Simulation summary

Task: estimate the r2SCAN meta-GGA result for the yttrium phosphide Y₂P [#62].
Answer: density of states at the Fermi energy 0.57 per eV per atom

Task: estimate the r2SCAN meta-GGA result for the vanadium molybdenum germanide V₅MoGe₂ [#115].
Answer: density of states at the Fermi energy 1.13 per eV per atom

Task: estimate the r2SCAN meta-GGA result for LaPd2Al3 [Cmcm].
Answer: density of states at the Fermi energy 0.44 per eV per atom

Task: estimate the r2SCAN meta-GGA result for the molybdenum aluminum germanide Mo₃Al₄Ge₂ [#5].
Answer: density of states at the Fermi energy 0.33 per eV per atom

Task: estimate the r2SCAN meta-GGA result for the Mg-In-Ga compound MgIn₂Ga₄ [#65].
Answer: density of states at the Fermi energy 0.36 per eV per atom

Task: estimate the r²SCAN+rVV10 result for the sodium plutonium tin telluride Na₂PuSnTe₄ [#10].
Answer: density of states at the Fermi energy 0.38 per eV per atom

Q: What does r2SCAN meta-GGA give for Y3Au4Al2 [Amm2]?
A: The density of states at the Fermi energy is 0.68 per eV per atom.

Task: estimate the r2SCAN meta-GGA result for the europium osmium oxide Eu₃Os₂O₁₀ [#12].
Answer: density of states at the Fermi energy 0.76 per eV per atom